{"formula": "AlGaFe", "sg": "#107", "xc": "DFT (r2SCAN)", "volume of the conventional unit cell [Å³]": 77.58, "number of atoms in the cell": 6}
{"formula": "BaSrAl7Ge", "sg": "P4mm", "xc": "DFT-PBE", "unit cell volume [Å³]": 228.7, "number of atoms in the cell": 10, "volume per atom [Å³]": 22.87}
{"formula": "ZrTi3Fe8", "sg": "P-4m2", "xc": "DFT (r2SCAN)", "cell volume V (12 atoms) [Å³]": 164.3}
{"formula": "Fe2Se3O12", "sg": "#14", "xc": "DFT (r2SCAN)", "remark": "not the ground state", "volume of the conventional unit cell [Å³]": 920.7, "number of formula units Z": 4, "volume per atom [Å³]": 13.54}
{"formula": "Sb2O4H", "sg": "#1", "xc": "DFT (r2SCAN)", "unit-cell volume [Å³]": 193.3, "number of atoms in the cell": 14}
{"formula": "1T-PtS2", "sg": "P-3m1", "xc": "HSE06+D3", "volume of the conventional unit cell [Å³]": 55.82, "number of formula units Z": 1, "volume per atom [Å³]": 18.61}
{"formula": "Cr2TlCs3Br9", "sg": "#164", "xc": "r2SCAN+U+rVV10", "volume of the unit cell (15 atoms) [Å³]": 495.3}
{"formula": "La2CF", "sg": "#164", "xc": "DFT (r2SCAN)", "volume of the unit cell (8 atoms) [Å³]": 178.3}
{"formula": "rutile CrO2", "xc": "DFT-PBEsol", "unit cell volume [Å³]": 55.81, "number of atoms in the cell": 6}
{"formula": "Ru2Co2Ni", "sg": "R3m", "xc": "SevenNet-l3i5 (machine-learned potential)", "unit cell volume (hexagonal axes, 15 atoms) [Å³]": 186.7}
{"formula": "Mo3V3Si2", "sg": "#155", "xc": "PET-MAD-S 1.6 (machine-learned potential)", "cell volume V (hexagonal axes) [Å³]": 326.0, "number of formula units Z": 3}
{"formula": "Nb2PbSrO6", "sg": "#121", "xc": "DFT (r2SCAN)", "unit cell volume (Z = 2) [Å³]": 264.5, "volume per atom [Å³]": 13.22}
{"formula": "AlZnRh4Sc2", "sg": "#166", "xc": "HSEsol", "unit cell volume (hexagonal axes, 24 atoms) [Å³]": 345.3, "volume per atom [Å³]": 14.39}
{"formula": "KZr3O2N2", "sg": "P63mc", "xc": "DFT-PBEsol", "unit cell volume [Å³]": 205.1, "number of formula units Z": 2}
{"formula": "AlZn3", "sg": "#221", "xc": "LDA+SOC", "conventional cell volume [Å³]": 56.68, "number of formula units Z": 1, "volume per atom [Å³]": 14.17}
{"formula": "Pb2SiN4", "sg": "Imma", "xc": "MACE-MPA-0 (machine-learned potential)", "volume of the unit cell [Å³]": 361.0, "number of atoms in the cell": 28}